{"compound": "monoclinic C14H12CoN4", "space_group": "C2/c, no. 15", "method": "r2SCAN+rVV10", "separation of the two highest valence bands in the VBM spin channel [eV]": 0.18}
{"compound": "monoclinic Sr2PtNpO6", "space_group": "C2/m, no. 12", "method": "r2SCAN", "separation of the two highest valence bands in the VBM spin channel [eV]": 0.14}
{"compound": "tetragonal Ba2MnO4", "space_group": "I4/mmm, no. 139", "method": "r2SCAN+U", "separation of the two highest valence bands in the VBM spin channel [eV]": 0.01}
{"compound": "triclinic RbIrH2Cl8", "space_group": "P-1, no. 2", "method": "r2SCAN+rVV10", "separation of the two highest valence bands in the VBM spin channel [eV]": 0.16}
{"compound": "monoclinic Rb2LiVCl6", "space_group": "C2/m, no. 12", "method": "r2SCAN+U+rVV10", "separation of the two highest valence bands in the VBM spin channel [eV]": 0.00}
{"compound": "monoclinic MnInSn2S5", "space_group": "P21, no. 4", "method": "r2SCAN+rVV10", "separation of the two highest valence bands in the VBM spin channel [eV]": 0.36}
{"compound": "trigonal Gd2SiBr2", "space_group": "P-3m1, no. 164", "method": "r2SCAN+rVV10", "separation of the two highest valence bands in the VBM spin channel [eV]": 0.00}
{"compound": "rhombohedral Mg2CoCr3S8", "space_group": "R-3m, no. 166", "method": "r2SCAN", "separation of the two highest valence bands in the VBM spin channel [eV]": 0.00}
{"compound": "C13H9CoNO5", "space_group": "Imma", "method": "r2SCAN+rVV10", "separation of the two highest valence bands in the VBM spin channel [eV]": 0.20}
{"compound": "Li2OsBr6", "space_group": "P-31m", "method": "r2SCAN+rVV10", "separation of the two highest valence bands in the VBM spin channel [eV]": 0.39}
{"compound": "triclinic HgNiPaSe3", "space_group": "P-1, no. 2", "method": "r2SCAN+rVV10", "separation of the two highest valence bands in the VBM spin channel [eV]": 0.03}
{"compound": "double perovskite Sr2FeWO6", "method": "r2SCAN+U", "separation of the two highest valence bands in the VBM spin channel [eV]": 0.00}
{"compound": "trigonal PbAlRuO6", "space_group": "P-31c, no. 163", "method": "r2SCAN", "separation of the two highest valence bands in the VBM spin channel [eV]": 0.00}
{"compound": "tetragonal Eu2H2BrCl", "space_group": "P4mm, no. 99", "method": "r2SCAN", "separation of the two highest valence bands in the VBM spin channel [eV]": 0.00}
{"compound": "trigonal Ba3CaTc2O9", "space_group": "P-3m1, no. 164", "method": "r2SCAN", "separation of the two highest valence bands in the VBM spin channel [eV]": 0.00}
{"compound": "rhombohedral Gd2H4Te", "space_group": "R-3m, no. 166", "method": "r2SCAN", "separation of the two highest valence bands in the VBM spin channel [eV]": 0.16}
{"compound": "MnScAlS4", "space_group": "Imma", "method": "r2SCAN", "separation of the two highest valence bands in the VBM spin channel [eV]": 0.00}
{"compound": "monoclinic La2AlVO6", "space_group": "P21/c, no. 14", "method": "r2SCAN+U", "separation of the two highest valence bands in the VBM spin channel [eV]": 0.00}
{"compound": "tetragonal Tl2NbBr4F2", "space_group": "I4/mmm, no. 139", "method": "r2SCAN+rVV10", "separation of the two highest valence bands in the VBM spin channel [eV]": 1.47}
{"compound": "Na3La2NpTe6", "space_group": "C2/m", "method": "r2SCAN+rVV10", "separation of the two highest valence bands in the VBM spin channel [eV]": 0.02}
{"compound": "AgPdSn2F11", "space_group": "C2/m", "method": "r2SCAN", "separation of the two highest valence bands in the VBM spin channel [eV]": 0.00}
{"compound": "CsMnSeBr6", "space_group": "P1", "method": "r2SCAN+U+rVV10", "separation of the two highest valence bands in the VBM spin channel [eV]": 0.10}
{"compound": "tetragonal Cu2NiPS4", "space_group": "I-4, no. 82", "method": "r2SCAN", "separation of the two highest valence bands in the VBM spin channel [eV]": 0.15}
{"compound": "tetragonal GdAgSe2", "space_group": "I41md, no. 109", "method": "r2SCAN+rVV10", "separation of the two highest valence bands in the VBM spin channel [eV]": 0.00}
{"compound": "monoclinic CaLa2Cr2Ti2O12", "space_group": "C2, no. 5", "method": "r2SCAN+U", "separation of the two highest valence bands in the VBM spin channel [eV]": 0.00}
{"compound": "monoclinic SrCuZnF6", "space_group": "C2, no. 5", "method": "r2SCAN", "separation of the two highest valence bands in the VBM spin channel [eV]": 0.00, "depth of the opposite-spin valence-band top below the VBM [eV]": 0.74}
{"compound": "trigonal LaAlNpO6", "space_group": "P-31c, no. 163", "method": "r2SCAN", "separation of the two highest valence bands in the VBM spin channel [eV]": 0.00, "depth of the opposite-spin valence-band top below the VBM [eV]": 0.51}
{"compound": "Mg3MnS4", "space_group": "P2/c", "method": "r2SCAN", "separation of the two highest valence bands in the VBM spin channel [eV]": 0.05}
{"compound": "monoclinic K3LiNp2Te6", "space_group": "C2/m, no. 12", "method": "r2SCAN+rVV10", "separation of the two highest valence bands in the VBM spin channel [eV]": 0.01}
{"compound": "triclinic C28H34CoN4O12", "space_group": "P-1, no. 2", "method": "r2SCAN+rVV10", "separation of the two highest valence bands in the VBM spin channel [eV]": 0.03, "depth of the opposite-spin valence-band top below the VBM [eV]": 0.40}
{"compound": "FeV2O5", "space_group": "Cmcm", "method": "r2SCAN+U", "separation of the two highest valence bands in the VBM spin channel [eV]": 0.00}
{"compound": "tetragonal Cs3IrF7", "space_group": "P4/mbm, no. 127", "method": "r2SCAN", "separation of the two highest valence bands in the VBM spin channel [eV]": 0.00, "depth of the opposite-spin valence-band top below the VBM [eV]": 0.30}